Simulation summary

tetragonal SnTeY2 in I4_1/amd, no. 141 was studied in r2SCAN+rVV10, where its unit cell volume equals 474.2 Å³ and its number of atoms in the cell equals 16.
rhombohedral BaCd3HgSr in R3m, no. 160 was studied in DFT (PBEsol), where its unit cell volume (hexagonal axes) equals 496.3 Å³, its number of formula units Z equals 3 and its volume per atom equals 27.57 Å³.
Within r2SCAN meta-GGA, monoclinic AlGa3N4 in Cm, no. 8 is found to have a unit cell volume of 189.4 Å³, a number of formula units Z of 2 and a volume per atom of 11.84 Å³.
Mo2Ti2S3Te5 in P3m1 was studied in rVV10, where its unit cell volume equals 288.0 Å³ and its number of atoms in the cell equals 12.